Computed values

formula & space group & case & method & result \\
\hline
C9H18CoN3OS2 & P-1, triclinic & - & r2SCAN+rVV10 & C 2p PDOS per atom integrated over occupied states 2.9; occupied C 2p band centre relative to the VBM -6.44 eV; O 2p PDOS per atom integrated over occupied states 3.9; occupied O 2p band centre relative to the VBM -6.06 eV; S 3p PDOS per atom integrated over occupied states 4.5; occupied S 3p band centre relative to the VBM -2.32 eV \\
ordered CaTe0.8S0.2 & Immm, orthorhombic & - & r2SCAN+rVV10 & volume 30.1 Å3/atom \\
cubic boron arsenide & F-43m, cubic & N atom occupying an As lattice site & r2SCAN with HSE06 band edges & number of singly occupied orbitals in the 0 charge state 0.00; number of singly occupied orbitals in the -1 charge state 1 \\
SnTe2 & P-3m1 & - & r2SCAN+rVV10 & theoretical band gap 0.00 eV \\